Calculated properties

Within DFT (r2SCAN), Hg3AlF6 (R-3m) is found to have a volume of the unit cell (hexagonal axes) of 1037 Å³ and a number of formula units Z of 6.

TaVGa (Imma) was studied in HSE12s, where its volume of the unit cell equals 180.6 Å³ and its number of formula units Z equals 4.

Within DFT (PBEsol), SrCa₂Zn₂P₄ (C2/m) is found to have a volume of the unit cell (Z = 2) of 370.0 Å³.

Within hybrid DFT (HSE06), BiTaO₄ (I4₁/amd) is found to have a volume of the unit cell of 377.3 Å³ and a number of formula units Z of 4.

rock-salt YN (Fm-3m) was studied in DFT (r2SCAN), where its volume of the unit cell equals 117.3 Å³, its number of formula units Z equals 4 and its volume per atom equals 14.67 Å³.

RbKNaBP₂ (C2/m) was studied in r2SCAN+rVV10, where its volume of the unit cell (24 atoms) equals 658.8 Å³ and its volume per atom equals 27.45 Å³.

C54 TiSi2 (Fddd) was studied in DFT (PBEsol), where its volume of the unit cell (Z = 8) equals 330.9 Å³ and its volume per atom equals 13.79 Å³.

TiNb₄Mo₅ (P4/mmm) was studied in PET-OMat-S (machine-learned potential), where its volume of the unit cell equals 167.2 Å³ and its number of formula units Z equals 1.

Within DFT (PBEsol), antifluorite Rb₂Se (Fm3̄m) is found to have a volume of the unit cell (12 atoms) of 500.7 Å³.

Within DFT (r2SCAN), Pd₅CuSn₆ (P3̄m1) is found to have a volume of the unit cell (12 atoms) of 238.2 Å³.

CaGaAl2 (Pnma) was studied in DFT (r2SCAN), where its volume of the unit cell equals 348.3 Å³, its number of atoms in the cell equals 16 and its volume per atom equals 21.77 Å³.

U₂W (I4/mmm) was studied in DFT (PBEsol), where its volume of the unit cell (6 atoms) equals 110.7 Å³ and its volume per atom equals 18.45 Å³.